DFT results

1. L21 DyAg2In: DFT (r2SCAN) energy above the ground-state hull 0.0 meV per atom, DOS at the Fermi level 0.33 per eV per atom, bare electronic specific heat coefficient γ 3.08 mJ/(mol K²), ρ_calc 9.84 g/cm^3
2. HfZrIn in I4mm: DFT (r2SCAN) energy above the ground-state hull 41 meV per atom, cohesive energy 5.07 eV per atom, DOS at the Fermi level 0.44 per eV per atom, bare electronic specific heat coefficient γ 3.12 mJ/(mol K²), ρ_calc 9.51 g/cm^3, formation energy with SOC -0.261 eV per atom